{"compound": "BiSb3Te3S3", "space_group": "Cm", "method": "HSE06+SOC", "smallest eigenvalue of the σ/τ tensor at zero doping and 300 K [×10¹⁸ per Ω m s]": 0.0012, "smallest eigenvalue of the σ/τ tensor at zero doping and 600 K [×10¹⁸ per Ω m s]": 0.045, "smallest eigenvalue of the σ/τ tensor at zero doping and 900 K [×10¹⁸ per Ω m s]": 0.20}
{"compound": "BiIn2S4", "space_group": "Imma", "method": "r2SCAN+SOC", "remark": "The undoped crystal's own electrons and holes change the coefficient by 10 μV/K or more up to 10²¹ per cm³ at 300 K, up to 10²¹ at 600 K and up to 10²¹ at 900 K, and the second set's often at heavier doping and lower temperature too. Those values, of which some even have their sign reversed, hang on the overlap, and on giving electrons and holes the same relaxation time. r2SCAN can close a real gap. HSE06 gives these bands no gap", "intrinsic conductivity normalised by the relaxation time τ at room temperature [×10¹⁸ per Ω m s]": 180, "intrinsic conductivity normalised by the relaxation time τ at 600 K [×10¹⁸ per Ω m s]": 180, "intrinsic conductivity normalised by the relaxation time τ at 900 K [×10¹⁸ per Ω m s]": 180}
{"compound": "PbS", "space_group": "Cmcm", "method": "r2SCAN+SOC", "remark": "The undoped crystal's own electrons and holes change the coefficient by 10 μV/K or more up to 10¹⁸ per cm³ at 900 K, and the second set's often at heavier doping and lower temperature too. Those values hang on the gap, and on giving electrons and holes the same relaxation time. r2SCAN usually makes a gap too narrow. HSE06 gives these bands a gap of 1.29 eV", "intrinsic conductivity normalised by the relaxation time τ at 600 K [×10¹⁸ per Ω m s]": 0.00033, "intrinsic conductivity normalised by the relaxation time τ at 900 K [×10¹⁸ per Ω m s]": 0.023}
{"compound": "TlCu3Se2", "space_group": "C2/m", "method": "r2SCAN+SOC", "remark": "The undoped crystal's own electrons and holes change the coefficient by 10 μV/K or more up to 10¹⁹ per cm³ at 300 K, up to 10²⁰ at 600 K and up to 10²⁰ at 900 K, and the second set's often at heavier doping and lower temperature too. Those values, of which some even have their sign reversed, hang on the gap, and on giving electrons and holes the same relaxation time. r2SCAN usually makes a gap too narrow. HSE06 gives these bands a gap of 0.62 eV", "smallest eigenvalue of the σ/τ tensor at zero doping and 300 K [×10¹⁸ per Ω m s]": 0.042, "smallest eigenvalue of the σ/τ tensor at zero doping and 600 K [×10¹⁸ per Ω m s]": 0.78, "smallest eigenvalue of the σ/τ tensor at zero doping and 900 K [×10¹⁸ per Ω m s]": 2.9}